First-principles data

Li10Zn21Ga6TeO38 in P3, O vacancy / r2SCAN, against HSE06's band edges / defect's acceptor level, above the valence-band top 2.46 eV
Mg3BN3 in P4/mmm, C replacing N / r2SCAN, against HSE06's band edges / defect's acceptor level, above the valence-band top 0.43 eV / defect's deepest level, from the nearer band edge 0.43 eV
Rb3As2Br9 in P-3m1, S replacing Br / r2SCAN+rVV10, against HSE06's band edges / defect's acceptor level, above the valence-band top 0.72 eV / defect's deepest level, from the nearer band edge 0.72 eV
ordered Hf0.5Zr0.5O2 in P21/c, In replacing Hf / r2SCAN, against HSE06's band edges / defect's acceptor level, above the valence-band top 0.57 eV / defect's deepest level, from the nearer band edge 0.57 eV